Simulation summary

Task: estimate the r²SCAN result for Zr<sub>3</sub>Fe<sub>4</sub>Si<sub>4</sub> [Immm].
Answer: cell volume V 324.3 Å³ and number of formula units Z 2